Compound, Symmetry, Theory, Result
C11H7ClN4O, P-1, r2SCAN+rVV10, gap slope with pressure -98.2 meV/GPa; calculated gap slope with log volume 1.31 eV; calculated least direct gap slope with log volume 1.56 eV; hydrostatic bulk modulus 13.4 GPa
β-K2SO4-type Cs2ZnCl4, -, r2SCAN+rVV10, gap slope with pressure 72.9 meV/GPa; calculated gap slope with log volume -1.20 eV; calculated least direct gap slope with log volume -1.20 eV; hydrostatic bulk modulus 16.4 GPa
Ge3As2Se6, R-3m, r2SCAN+rVV10, gap slope with pressure -27.0 meV/GPa; calculated gap slope with log volume 1.20 eV; calculated least direct gap slope with log volume 1.17 eV; hydrostatic bulk modulus 44.5 GPa
Na5Al3F14, P4/mnc, DFT (r2SCAN), gap slope with pressure 106 meV/GPa; calculated gap slope with log volume -5.63 eV; calculated least direct gap slope with log volume -5.60 eV; hydrostatic bulk modulus 52.9 GPa
Tl3CrS3, P2_1/m, r2SCAN+rVV10, gap slope with pressure -144 meV/GPa; calculated gap slope with log volume 4.85 eV; calculated least direct gap slope with log volume 1.26 eV; log moment slope with log volume 0.19; hydrostatic bulk modulus 33.6 GPa
Ag2MgScF7, Imm2, DFT (r2SCAN), gap slope with pressure -32.5 meV/GPa; calculated gap slope with log volume 2.27 eV; calculated least direct gap slope with log volume 1.89 eV; hydrostatic bulk modulus 69.7 GPa
Ag2CdSiS4, I-42m, DFT (r2SCAN), gap slope with pressure 47.5 meV/GPa; calculated gap slope with log volume -3.04 eV; calculated least direct gap slope with log volume -2.63 eV; hydrostatic bulk modulus 64.0 GPa
Ca4PI5, C2/m, r2SCAN+rVV10, gap slope with pressure -77.7 meV/GPa; calculated gap slope with log volume 1.84 eV; calculated least direct gap slope with log volume 1.72 eV; hydrostatic bulk modulus 23.7 GPa